Computed values

crystal, space group, method, lightness (L*), CIELAB a*, "CIELAB b* (+ yellow, − blue)", C* value in CIELAB color space
orthorhombic YFe5B2, No. 71, DFT (r2SCAN), 79, 1, 0.00, 1
Y4GaAlO, Cmcm, DFT (r2SCAN), 75, 5, 2, 5
monoclinic La4Bi2PN2, No. 12, r2SCAN+rVV10, 62, -2, -5, 5
La2ZnGa4Al3, P-4m2, DFT (r2SCAN), 82, 1, -1, 1
tetragonal Ni2Rh2AsP, No. 99, DFT (r2SCAN), 77, 2, 4, 4
tetragonal NbV2Mo, No. 123, DFT (r2SCAN), 82, -3, 3, 4
tetragonal SrY3Zn4, No. 123, DFT (r2SCAN), 76, 0.00, 0.00, 0.00
hexagonal Nb2IrGa3, No. 194, DFT (r2SCAN), 76, 2, 0.00, 2
rhombohedral BaSr2Ag2Sn2, No. 166, DFT (r2SCAN), 76, -4, 3, 5
orthorhombic NbVMo6, No. 38, DFT (r2SCAN), 82, -1, 1, 2
rhombohedral Zr2Zn15Al2, No. 166, DFT (r2SCAN), 80, 2, -2, 3
tetragonal Zr2Pt9Ga, No. 123, DFT (r2SCAN), 81, 1, -1, 1
cubic TiPtCuGa, No. 216, DFT (r2SCAN), 74, 3, 2, 4
rhombohedral SrGe2 (strontium digermanide), No. 166, DFT (r2SCAN), 74, -1, -5, 5
tetragonal ZrPd3In2, No. 123, DFT (r2SCAN), 79, 4, 11, 12
Mn3Sn, Pm-3n, DFT (r2SCAN), 78, 1, 7, 7